First-principles data

Task: estimate the hybrid DFT (HSE06) result for Cu2MgSiSeS3 in Cm.
Answer: calculated electronic band gap 2.69 eV

Q: What does DFT (r2SCAN) give for NaCa2CoN3 in Cmcm?
A: The calculated electronic band gap is 0.30 eV.